Computed values

W₁₅ZrC₁₆ (Fmm2), Zr in dilute solid solution; r2SCAN; solution energy E_sol of the solute: 0.72 eV; dopant solution energy at the solubility limit: 2.72 eV; volume change per dopant atom: 4.9 Å^3; binding energy of the impurity-vacancy pair: 0.79 eV